NpAuGa (P6₃/mmc, hexagonal) by r2SCAN meta-GGA => average net Bader charge per Np atom 1.49 e, average net Bader charge per Au atom -1.35 e, average net Bader charge per Ga atom -0.14 e
Be2SnGeAs4 (I-4) by PET-OMat-S (machine-learned potential) (remark: without LO-TO splitting) => highest Γ-point phonon frequency 532 cm⁻¹
Y₆BiAs₂Se₃ (C2/m, monoclinic) by r2SCAN+rVV10 => stiffness coefficient c46 -11.3 GPa
AgMg2InS4 (I-42m) by r2SCAN meta-GGA => maximum longitudinal piezoelectric stress coefficient 0.32 C m⁻², maximum longitudinal piezoelectric coefficient d_33* 6.1 pC/N, maximum shear piezoelectric coefficient d 11.1 pC/N, magnitude of the piezoelectric charge constant under hydrostatic pressure 0.0 pC/N, piezoelectric voltage constant g_33 maximized over crystal orientation 88.6 mV m/N, (k_t²)_max 1.6 %